{"compound": "NbNBr", "system": "2D form, bilayer, 0° twist, Br atop N", "method": "LDA", "density of states within about 0.2 eV of the Fermi level [states/eV per atom]": 1.224}
{"compound": "Cu2PtCl6", "space_group": "C2/m", "method": "r2SCAN+rVV10", "remark": "the magnetic order is undecided", "magnetic moment [μB/atom]": 0.00}